With r²SCAN, we obtain for ZrCuSi (space group Pnma) a percent change of axes for 1 percent of volume (a) of 0.37, a percent change of axes for 1 percent of volume (b) of 0.29 and a percent change of axes for 1 percent of volume (c) of 0.34. Calculations on Mg on Cu's site in CuZn2AlSe4 (space group I-42m) (in the growth that favours it most) with r2SCAN with HSE06 band edges yield a formation energy with Fermi level in mid gap of 0.50 eV. With LDA, we obtain for Ni₃Si (space group Fm3̄m) a density of states within about 0.2 eV of the Fermi level of 0.652 states/eV per atom and a mean Fermi velocity of 4.622 10⁵ m/s. With r²SCAN, we obtain for V₂S (space group P4/nmm) (remark: the magnetic order is undecided) a largest atomic moment of 0.71 μB, a magnetisation of 0.00 T and a size of the spin polarisation at Fermi level of 0.00 %.